Simulation summary

Within TM, rhombohedral NiZrO₃ (R3̄) is found to have a computed energy gap of 2.14 eV. CdMnCl4 (R-3m) was studied in HSE, where its computed energy gap equals 4.48 eV. Within r2SCAN+rVV10+SOC, Pb2Sn2SeS3 (Cmmm) (-0.5% uniaxial strain along [001]) is found to have a computed energy gap of 0.00 eV. NbWMoSe6 (Cm) (at 3 GPa) was studied in r2SCAN+D3(BJ), where its computed energy gap equals 0.00 eV.